Within r²SCAN+rVV10, AlInP2(112) [zincblende (110)] with a barium magnesium tungstate (110) overlayer is found to have a work of separation (WoS) of 0.96 J/m², a shortest nearest-neighbor distance across the interface of 1.80 Å and an interfacial dipole of -1.54 eV. Within r²SCAN+U, InV2O4 (space group I41/amd) is found to have a bulk elastic modulus of 181 GPa. Hole transport in Y2Ag2TeSe3 (space group Cm) was studied in r²SCAN with spin–orbit coupling, where its maximum PF/τ at 300 K equals 4.4 ×10¹⁰ W/(m K² s), its maximum PF/τ at 600 K equals 16 ×10¹⁰ W/(m K² s) and its maximum PF/τ at 900 K equals 31 ×10¹⁰ W/(m K² s). Within r²SCAN+U, LaTi(PO4)2 (space group C2) is found to have a C44 of 78.5 GPa, a C55 of 47.6 GPa, a C66 of 40.4 GPa, a C15 of -12.5 GPa, a C25 of -11.5 GPa and a C35 of 0.5 GPa.